First-principles data

We ran r²SCAN+rVV10 on BaCdBi2 in I4/mmm and found that its reflectivity for light of wavelength 450 nm is 52 %, its reflectivity for light of wavelength 550 nm is 42 %, its reflectivity for light of wavelength 633 nm is 38 % and its reflectivity for light of wavelength 650 nm is 37 %.
We ran r2SCAN meta-GGA on La3AgAu3 in Imm2, No. 44 and found that its reflectivity for light of wavelength 450 nm is 46 %, its reflectivity for light of wavelength 550 nm is 52 %, its reflectivity for light of wavelength 633 nm is 62 % and its reflectivity for light of wavelength 650 nm is 63 %.
We ran r2SCAN meta-GGA on BaCa5Zn6 in Cmmm, No. 65 and found that its reflectivity for light of wavelength 450 nm is 59 %, its reflectivity for light of wavelength 550 nm is 59 %, its reflectivity for light of wavelength 633 nm is 56 % and its reflectivity for light of wavelength 650 nm is 56 %.
When HfZrCoRh in F-43m, No. 216 is calculated with r2SCAN meta-GGA, the reflectivity for light of wavelength 450 nm is 42 %, the reflectivity for light of wavelength 550 nm is 47 %, the reflectivity for light of wavelength 633 nm is 51 % and the reflectivity for light of wavelength 650 nm is 50 %.
We ran r2SCAN meta-GGA on Hf2ZrTaN in P4/mmm, No. 123 and found that its reflectivity for light of wavelength 450 nm is 49 %, its reflectivity for light of wavelength 550 nm is 55 %, its reflectivity for light of wavelength 633 nm is 55 % and its reflectivity for light of wavelength 650 nm is 56 %.
When Mg2Au3Al in Cmmm is calculated with r2SCAN meta-GGA, the reflectivity for light of wavelength 450 nm is 84 %, the reflectivity for light of wavelength 550 nm is 84 %, the reflectivity for light of wavelength 633 nm is 81 % and the reflectivity for light of wavelength 650 nm is 80 %.
We ran r2SCAN meta-GGA on Y3ScAs4 in Cmmm and found that its reflectivity for light of wavelength 450 nm is 37 %, its reflectivity for light of wavelength 550 nm is 38 %, its reflectivity for light of wavelength 633 nm is 39 % and its reflectivity for light of wavelength 650 nm is 39 %.
When Ag3Ga5 in Imm2, No. 44 is calculated with r2SCAN meta-GGA, the reflectivity for light of wavelength 450 nm is 80 %, the reflectivity for light of wavelength 550 nm is 82 %, the reflectivity for light of wavelength 633 nm is 83 % and the reflectivity for light of wavelength 650 nm is 82 %.
When PtZn6Ga12 in R-3 is calculated with r2SCAN meta-GGA, the reflectivity for light of wavelength 450 nm is 77 %, the reflectivity for light of wavelength 550 nm is 77 %, the reflectivity for light of wavelength 633 nm is 77 % and the reflectivity for light of wavelength 650 nm is 77 %.
When Sr2Rh3As4 in P4mm is calculated with r2SCAN meta-GGA, the reflectivity for light of wavelength 450 nm is 43 %, the reflectivity for light of wavelength 550 nm is 48 %, the reflectivity for light of wavelength 633 nm is 52 % and the reflectivity for light of wavelength 650 nm is 53 %.
We ran r2SCAN meta-GGA on TaW3Mo4 in Pmmm and found that its reflectivity for light of wavelength 450 nm is 55 %, its reflectivity for light of wavelength 550 nm is 54 %, its reflectivity for light of wavelength 633 nm is 57 % and its reflectivity for light of wavelength 650 nm is 59 %.
When YMg9Pd2 in I4_1/amd, No. 141 is calculated with r2SCAN meta-GGA, the reflectivity for light of wavelength 450 nm is 60 %, the reflectivity for light of wavelength 550 nm is 67 %, the reflectivity for light of wavelength 633 nm is 73 % and the reflectivity for light of wavelength 650 nm is 74 %.
We ran r²SCAN+rVV10 on Ba4Pt2Bi5 in P2/m, No. 10 and found that its reflectivity for light of wavelength 450 nm is 43 %, its reflectivity for light of wavelength 550 nm is 45 %, its reflectivity for light of wavelength 633 nm is 47 % and its reflectivity for light of wavelength 650 nm is 47 %.
We ran r2SCAN meta-GGA on Sr2Au6InAl in C2/m and found that its reflectivity for light of wavelength 450 nm is 64 %, its reflectivity for light of wavelength 550 nm is 64 %, its reflectivity for light of wavelength 633 nm is 66 % and its reflectivity for light of wavelength 650 nm is 67 %.
When ScInGe in Cmcm is calculated with r2SCAN meta-GGA, the reflectivity for light of wavelength 450 nm is 58 %, the reflectivity for light of wavelength 550 nm is 56 %, the reflectivity for light of wavelength 633 nm is 56 % and the reflectivity for light of wavelength 650 nm is 56 %.
We ran r2SCAN meta-GGA on Sc2Ru3Si5 in Ibam, No. 72 and found that its reflectivity for light of wavelength 450 nm is 47 %, its reflectivity for light of wavelength 550 nm is 44 %, its reflectivity for light of wavelength 633 nm is 44 % and its reflectivity for light of wavelength 650 nm is 44 %.